Simulation summary

amorphous tantalum silicon aluminum oxide (Ta0.42Si0.31Al0.27O2.075)
functional: r2SCAN meta-GGA
remark: a learned potential made the glass
computed electronic gap counting tail states: 3.930 eV

Ti4C3O (space group R-3m), (11-20) surface, 4.6 Å film
functional: r2SCAN meta-GGA
electron work function: 3.7 eV